Computed values

| crystal | space group | method | remark | result |
|---|---|---|---|---|
| YPd₂Cu | Fmmm | PBEsol | - | unit cell volume 263.0 Å³; number of atoms in the cell 16 |
| Sr₅NbN₅ | Pbcm | r²SCAN | - | unit cell volume (44 atoms) 842.2 Å³ |
| Ge₂Sb₂S₅ | Cm | r²SCAN | - | unit cell volume (Z = 2) 431.8 Å³; volume per atom 23.99 Å³ |
| ScBi₂SbSe₆ | Cm | HSE06+D3 | - | volume of the conventional unit cell (Z = 2) 552.4 Å³ |
| BaAuF | Cmcm | r2SCAN+rVV10 | - | unit cell volume 286.7 Å³; number of atoms in the cell 12 |
| Cr₃As | Pm3̄n | LDA | - | cell volume 90.45 Å³; number of atoms in the cell 8; volume per atom 11.31 Å³ |
| FeCoPd2P2 | P-4m2 | r²SCAN | - | unit cell volume 75.12 Å³; number of formula units Z 1 |
| Ti₇C₃N₄ | R3m | PBEsol | - | unit-cell volume (hexagonal axes, 42 atoms) 401.1 Å³ |
| Pb₃HfTi₂O₉ | P4mm | SevenNet-0 (machine-learned potential) | doubtful: it relaxed to a cell whose proportions differ from the given one's by over 8% | unit-cell volume 209.3 Å³; number of formula units Z 1; volume per atom 13.95 Å³ |
| V2WRe | P4/mmm | r²SCAN | - | conventional cell volume (4 atoms) 56.36 Å³ |
| PtCu3 | Pm-3m | MACE-MPA-0 (a learned potential that was trained on PBE), at its own relaxed structure and not DFT's | - | volume of the conventional unit cell (Z = 1) 51.92 Å³ |
| NiAl₂ | Cmcm | LDA | - | unit-cell volume 153.4 Å³; number of formula units Z 4 |